- LiBaCuF6 [P312]: r²SCAN separation of the two highest valence bands in the VBM spin channel 0.00 eV
- Cs2NbI5Br [I4mm]: r2SCAN+rVV10 separation of the two highest valence bands in the VBM spin channel 0.65 eV